{"compound": "Sr2HfTiO6", "space_group": "P4/mmm", "method": "SevenNet-l3i5 (machine-learned potential)", "cell volume (10 atoms) [Å³]": 132.4}
{"compound": "Sr2Sn4Te5S", "space_group": "C2/m", "method": "mBEEF", "cell volume [Å³]": 788.3, "number of formula units Z": 2}